Calculated properties

Sn (Pm-3m) by PBEsol -> unit cell volume (1 atom) 27.87 Å³
Ta2WMo6 (C2/m) by r2SCAN -> unit cell volume (Z = 2) 290.2 Å³, volume per atom 16.12 Å³